Calculated properties

[PET-MAD-S 1.6 (machine-learned potential)] Cs2RbBiF6 (space group Fm-3m, #225): conventional cell volume (40 atoms) = 942.0 Å³
[DFT-r2SCAN] ZnAl2Se4 (space group I4122): cell volume V (Z = 4) = 748.7 Å³
[DFT-r2SCAN] KAcF4 (space group P-6, #174): cell volume (Z = 3) = 300.2 Å³
[r²SCAN+U] LiGaUBr6 (space group P-31c, #163): volume of the unit cell = 591.7 Å³, number of atoms in the cell = 18, volume per atom = 32.87 Å³
[PBE+D3(BJ)] AlB3N3As (space group P3m1, #156): volume of the conventional unit cell (8 atoms) = 87.80 Å³
[HISS] TaVSi2SbP (space group P4mm): unit-cell volume (6 atoms) = 92.09 Å³
[r²SCAN+rVV10] ordered Cs0.5Rb1.5MgI4 (space group Pm, #6): volume of the unit cell (14 atoms) = 631.1 Å³
[DFT-r2SCAN] Cu3TeS2 (space group P3m1, #156): volume of the unit cell = 111.5 Å³, number of formula units Z = 1, volume per atom = 18.58 Å³
[PBE+D3(BJ)] Sb4S3Te3 (space group Cm): unit cell volume = 553.5 Å³, number of formula units Z = 2
[PET-OMAD-S (machine-learned potential)] 2H-gallium monophosphide: unit cell volume = 80.43 Å³, number of atoms in the cell = 4
[DFT-r2SCAN] Lu4AsTe3 (space group Cmmm, #65): cell volume (16 atoms) = 423.4 Å³
[DFT-PBEsol] Nb4Ru4CN3 (space group Pmm2, #25): unit cell volume = 141.9 Å³, number of formula units Z = 1
[MEAM (force field)] Pd3Al (space group Fm-3m, #225): unit cell volume (16 atoms) = 219.2 Å³
[r²SCAN+SOC] LaAuSeTe (space group R-3m): unit cell volume (hexagonal axes, 24 atoms) = 731.5 Å³
[DFT-r2SCAN] CaAg4Al4 (space group I4/m, #87): volume of the unit cell = 371.5 Å³, number of atoms in the cell = 18
[DFT-r2SCAN] Zn2Mo3O8 (space group R-3m, #166): cell volume V (hexagonal axes) = 899.3 Å³, number of formula units Z = 6
[DFT-PBEsol] GeSi2N4 (space group Pm, #6): unit cell volume (14 atoms) = 156.9 Å³
[DFT-r2SCAN] Rb2AsCl5 (space group I4mm, #107): cell volume = 501.5 Å³, number of formula units Z = 2
[r²SCAN+U+rVV10] Rb4FeSbCl12 (space group P4/mmm): volume of the unit cell = 490.7 Å³, number of atoms in the cell = 18, volume per atom = 27.26 Å³
[vdW-DF3-opt2] Ti3MoCu2 (space group P4/mmm, #123): unit cell volume = 87.67 Å³, number of atoms in the cell = 6
[DFT-r2SCAN] Y3RhNi (space group P2_1/m, #11): unit cell volume = 230.2 Å³, number of formula units Z = 2
[HISS] Rh4AgCu (space group Amm2, #38): conventional cell volume = 166.4 Å³, number of formula units Z = 2, volume per atom = 13.87 Å³
[DFT-r2SCAN] KCrTe2 (space group P-3m1, #164): volume of the unit cell = 119.0 Å³, number of atoms in the cell = 4, volume per atom = 29.74 Å³
[r²SCAN+D3(BJ)] CdIn2GeO6 (space group P-6m2, #187): cell volume (Z = 1) = 129.1 Å³